First-principles data

At the DFT (r2SCAN) level, rhombohedral V2Eu2SrO8 (R-3m) shows a net moment of 1.08 μB per atom.
According to r2SCAN+rVV10, RbIrF6 (R-3m) has a net moment of 0.25 μB per atom.
According to DFT (r2SCAN), orthorhombic Ir2NdB2 (Fddd) (remark: 4f moments left out) has a net moment of 0.00 μB per atom.
According to r2SCAN+rVV10, InAlAs2 (Pna21) has a net moment of 0.00 μB per atom.
At the DFT (r2SCAN) level, VPtSi (P63/mmc) shows a net moment of 0.00 μB per atom.
At the r2SCAN+U level, orthorhombic PuNpSc2O8 (Cmmm) shows a net moment of 0.42 μB per atom.
At the AM05 level, tetragonal NiPdPt2Co2 (P4mm) (ε_biax = +1.5% in the (001) plane, all other strains zero) shows a net moment of 0.93 μB per atom.
At the DFT (r2SCAN) level, orthorhombic BiInTi4 (Cmmm) shows a net moment of 0.00 μB per atom.
According to DFT (r2SCAN), rhombohedral NiPdMn2Sb2 (R3m) ((0001) plane strained biaxially by +1%) has a net moment of 1.37 μB per atom.
According to HSEsol, trigonal PdCoIr2Si2 (P3m1) (ε_biax = -3% in the (0001) plane, all other strains zero) has a net moment of 0.27 μB per atom.
At the r2SCAN+rVV10 level, monoclinic PuLaCs2S4 (P2/m) shows a net moment of 0.62 μB per atom.
According to r2SCANh, NaGaTe2 (Pna21) has a net moment of 0.00 μB per atom.
According to rev-vdW-DF2, monoclinic Pt3MnSe8 (C2/m) has a net moment of 0.21 μB per atom.
At the DFT (r2SCAN) level, Ti2Fe2CoRhGa2 (P-4m2) shows a net moment of 0.00 μB per atom.
According to DFT (r2SCAN), cubic Mg23Ba6 (Fm-3m) has a net moment of 0.03 μB per atom.
At the DFT (r2SCAN) level, Li2PbMgO4 (I-4m2) shows a net moment of 0.00 μB per atom.
At the rev-vdW-DF2 level, C15 V2Ta shows a net moment of 0.00 μB per atom.
At the DFT (r2SCAN) level, V2CrIr9 (P4/mmm) shows a net moment of 0.15 μB per atom.
According to DFT (r2SCAN), CuMnScSe3 (P21/m) has a net moment of 0.00 μB per atom.
According to r2SCAN+rVV10, Zn3Ti2O7 (Cmc21) has a net moment of 0.00 μB per atom.
According to DFT (r2SCAN), La8FeSn2 (C2/m) has a net moment of 0.13 μB per atom.
According to r2SCAN+rVV10, orthorhombic PtLa2O4 (Cmce) has a net moment of 0.00 μB per atom.
At the DFT (r2SCAN) level, InIrO4 (I41md) shows a net moment of 0.00 μB per atom.
At the DFT (r2SCAN) level, BaPuTiO6 (P-31c) shows a net moment of 0.22 μB per atom.